DFT-LDA gives CsO8S2Y (space group P-3m1) a unit-cell volume of 205.3 Å³ and a number of formula units Z of 1.

GGA-PBEsol gives As2CoU (space group P4/nmm) a unit cell volume (Z = 2) of 134.9 Å³ and a volume per atom of 16.86 Å³.

PET-MAD-S 1.6 (machine-learned potential) gives Pt3Pd3Ag3In2Ga (space group Cmm2) a cell volume (24 atoms) of 393.2 Å³.

GGA-PBE predicts that CN2Sr6Te (space group P4/mmm) has a unit cell volume (10 atoms) of 267.9 Å³ and a volume per atom of 26.79 Å³.

optB86b-vdW gives Bi2SSe2 (space group R-3m) a cell volume (hexagonal axes, Z = 3) of 417.6 Å³.

HSE predicts that Ag2NbTa2W (space group Cmmm) has a conventional cell volume of 211.3 Å³, a number of formula units Z of 2 and a volume per atom of 17.61 Å³.

r2SCAN+D3(BJ) gives copper(II) selenide (space group Pmmn) a cell volume (Z = 2) of 71.45 Å³.

GGA-PBEsol predicts that Li4Pt (space group Im-3m) has a unit cell volume of 192.2 Å³ and a number of atoms in the cell of 10.

r²SCAN predicts that Al3Ir (space group P6_3/mmc) has a volume of the conventional unit cell (Z = 2) of 122.3 Å³ and a volume per atom of 15.29 Å³.

MACE-MPA-0 (machine-learned potential) gives BrCaEuP (space group P2/m) a conventional cell volume (8 atoms) of 231.2 Å³.

PET-OMat-S (machine-learned potential) gives wurtzite magnesium selenide (space group P6_3mc) a volume of the unit cell of 107.8 Å³ and a number of formula units Z of 2.

PBE+D4 gives sulfohalite (ClFNa6O8S2) a unit cell volume (Z = 4) of 1030 Å³.

MACE-MPA-0+D3(BJ) (machine-learned potential) gives Hf4SSe6Te (space group P3m1) a volume of the conventional unit cell of 296.3 Å³, a number of formula units Z of 1 and a volume per atom of 24.69 Å³.

r²SCAN predicts that Na2BaMg(PO4)2 (space group P-3) has a cell volume of 169.4 Å³ and a number of formula units Z of 1.

GGA-PBEsol gives PdTa5 (space group P4/mmm) a cell volume (Z = 1) of 103.0 Å³.

r²SCAN predicts that K2GeSeTe (space group P21/m) has a unit-cell volume (10 atoms) of 364.6 Å³ and a volume per atom of 36.46 Å³.

PET-OMat-S (machine-learned potential) gives GaS2SbSe (space group Cm) a cell volume V (10 atoms) of 301.6 Å³.

r2SCAN+rVV10 gives GaI8In2Rb (space group P-3) a unit cell volume of 529.4 Å³ and a number of atoms in the cell of 12.

GGA-PBEsol predicts that CaMnIrGe2 (space group I-4m2) has a volume of the conventional unit cell (Z = 2) of 172.3 Å³.

GGA-PBEsol predicts that CuPdTi4 (space group P4/mmm) has a volume of the unit cell (6 atoms) of 91.45 Å³.

r2SCAN+rVV10 gives NdPrTe2 (space group P-3m1) a cell volume (4 atoms) of 130.7 Å³.

r2SCAN+rVV10 predicts that Rh2Pd3Bi4 (space group Cmcm) has a unit cell volume (72 atoms) of 1473 Å³ and a volume per atom of 20.46 Å³.

MACE-MPA-0 (machine-learned potential) gives LaPPb (space group P-6m2) a cell volume V of 80.19 Å³, a number of formula units Z of 1 and a volume per atom of 26.73 Å³.

r²SCAN gives MoN5Ti4 (space group I4/mmm) a volume of the unit cell of 193.0 Å³ and a number of atoms in the cell of 20.

r2SCAN+rVV10 gives ClGaS (space group Pca2_1) a unit-cell volume of 283.0 Å³ and a number of formula units Z of 4.

GGA-PBEsol gives Mo (space group Im-3m) a volume of the conventional unit cell of 30.63 Å³ and a number of atoms in the cell of 2.

EAM (force field) predicts that Fe2NiPt (space group Pmm2) has a unit cell volume of 46.85 Å³ and a number of formula units Z of 1.

DFT-LDA gives full-Heusler Pd2ScSn a volume of the unit cell of 265.7 Å³ and a number of atoms in the cell of 16.

GGA-PBE predicts that Ag2LaSc (space group Fm-3m) has a unit cell volume of 392.3 Å³ and a number of atoms in the cell of 16.

PET-OMat-S (machine-learned potential) predicts that EuLaO8V2 (space group I-4m2) has a volume of the conventional unit cell (24 atoms) of 365.1 Å³ and a volume per atom of 15.21 Å³.

GGA-PBEsol gives AlIrMgTi (space group F-43m) a unit cell volume (Z = 4) of 237.8 Å³.

GGA-PBEsol gives Al2NiRh (space group Fm-3m) a unit cell volume (Z = 4) of 201.2 Å³.